Simulation summary

crystal & theory & remark & vibrational entropy at 300 K [k_B per atom] & zero-point energy [meV/atom] \\
\hline
amorphous silicon lanthanum oxynitride (Si$_{0.76}$La$_{0.24}$O$_{0.788}$N$_{0.728}$) & r2SCAN+rVV10 & a learned potential made the glass & 1.80 & 95.7 \\